| Crystal | Space group | Functional | Direct absorption edge (α = 1 μm⁻¹) [eV] | Computed absorption onset relative to the band gap [eV] | Direct absorption edge (α = 10 μm⁻¹) [eV] | Direct contribution to the absorption coefficient at 589 nm [per μm] | Ideal solar cell efficiency η (thickness L = 0.5 μm, direct absorption) [%] |
|---|---|---|---|---|---|---|---|
| WMnYNaO6 | P21 | r²SCAN+U shifted to the HSE06 gap | 3.46 | 0.01 | 3.58 | 0.00 | 1.4 |
| AlScBi2O6 | P21/c | r²SCAN shifted to the HSE06 gap | 3.87 | 0.14 | 4.18 | 0.00 | 0.1 |
| C16H11BrCl2O2 | P-1 | r²SCAN+rVV10 shifted to the HSE06 gap | 3.03 | 0.06 | 3.19 | 0.00 | 4.2 |
| SrBr2 | P4/n | r²SCAN+rVV10 shifted to the HSE06 gap | 5.74 | 0.17 | 6.28 | 0.00 | 0.0 |